First-principles data

## Ac4Cu4O4SeS3 in I4mm
DFT-HSE06 results
unit-cell volume (Z = 2): 592.7 Å³

## Si2SnGe in P-4m2
GFN1-xTB (tight binding) results
unit cell volume: 99.78 Å³
number of formula units Z: 1
volume per atom: 24.94 Å³

## Ga2In2BN5 in Imm2
DFT-HSE06 results
volume of the unit cell (Z = 2): 230.9 Å³
volume per atom: 11.54 Å³

## Ag2HgSe2 in C2/m
r2SCAN+rVV10 results
volume of the conventional unit cell: 245.5 Å³
number of atoms in the cell: 10
volume per atom: 24.55 Å³

## Ga2B2As2PSb in P2
TPSSh results
unit cell volume (8 atoms): 148.9 Å³
volume per atom: 18.62 Å³

## Sr2AlTaO6 (strontium aluminum tantalate) in P4/mmm
DFT-PBE results
unit cell volume: 123.5 Å³
number of formula units Z: 1

## SrMgLa2O5 in Immm
DFT-r2SCAN results
volume of the unit cell (Z = 2): 271.1 Å³

## Fe3Co2Ga3 in Cmmm
DFT-r2SCAN results
cell volume (Z = 2): 192.6 Å³
volume per atom: 12.04 Å³

## CdGa2SiAs4 in I-42m
DFT-r2SCAN results
unit cell volume (16 atoms): 374.1 Å³

## MgZnGe in P63/mmc
DFT-HSE06 results
conventional cell volume: 113.2 Å³
number of atoms in the cell: 6

## TiFeCo3Au in R3m
DFT-r2SCAN results
remark: doubtful
unit cell volume (hexagonal axes, 18 atoms): 231.9 Å³

## Hf3ZrC2 in R-3m
r2SCAN+rVV10 results
volume of the unit cell (hexagonal axes): 590.8 Å³
number of formula units Z: 6

## Ti4GeC2S in P-6m2
DFT-PBEsol results
unit cell volume: 100.5 Å³
number of atoms in the cell: 8

## Cd2CaN2 in I4/mmm
MACE-MPA-0 (machine-learned potential) results
cell volume (Z = 2): 172.7 Å³
volume per atom: 17.27 Å³

## cubic diamond (carbon)
Tersoff (force field) results
unit cell volume (8 atoms): 45.33 Å³
volume per atom: 5.667 Å³

## Dy2CoTcO6 in P2_1/c
DFT-HSE06 results
cell volume V (Z = 2): 232.0 Å³
volume per atom: 11.60 Å³

## BaSrLa2Au4Sn4 in C2/m
BEEF-vdW results
unit cell volume (24 atoms): 702.1 Å³
volume per atom: 29.26 Å³

## Zr2Zn3Al3 in Pmmm
DFT-PBEsol results
unit-cell volume: 130.8 Å³
number of atoms in the cell: 8

## SiSe2 (silicon diselenide) in P3_221
MACE-MPA-0 (machine-learned potential) results
volume of the conventional unit cell: 237.0 Å³
number of atoms in the cell: 9

## Zr3MoN4 in Cmmm
DFT-PBEsol results
unit cell volume: 180.4 Å³
number of atoms in the cell: 16
volume per atom: 11.27 Å³

## BaSrGa2Se5 in Pca21
DFT-r2SCAN results
volume of the conventional unit cell (36 atoms): 1081 Å³

## CsK3H4O4 in P1
DFT-r2SCAN results
unit cell volume: 181.6 Å³
number of formula units Z: 1

## AgGaBr4 in C2
r2SCAN+D4 results
unit-cell volume: 381.3 Å³
number of formula units Z: 2
volume per atom: 31.77 Å³

## AcScPd2Ga2 in P-3m1
DFT-r2SCAN results
volume of the unit cell (Z = 1): 125.8 Å³

## titanium dioxide-II
PET-OMat-S (machine-learned potential) results
cell volume (Z = 4): 126.2 Å³
volume per atom: 10.51 Å³

## HfTiGe2Si2 in F222
DFT-PBEsol results
volume of the unit cell: 375.1 Å³
number of atoms in the cell: 24
volume per atom: 15.63 Å³

## Ga2InBP4 in Pm
GFN1-xTB (tight binding) results
cell volume V: 164.2 Å³
number of formula units Z: 1
volume per atom: 20.52 Å³

## triclinic MoO3·H2O
r2SCAN+D4 results
unit-cell volume (Z = 2): 154.3 Å³

## CaMnZn in P4/nmm
DFT (LDA) results
volume of the conventional unit cell (6 atoms): 117.0 Å³

## Sc4NiPt3Cu4Sn4 in P-43m
DFT-PBEsol results
volume of the conventional unit cell (16 atoms): 261.2 Å³

## Sc5BiSb3Te in Cmcm
DFT-PBEsol results
volume of the unit cell (Z = 4): 992.9 Å³

## Sc4GeS3 in R-3m
DFT-r2SCAN results
unit cell volume (hexagonal axes, 24 atoms): 447.1 Å³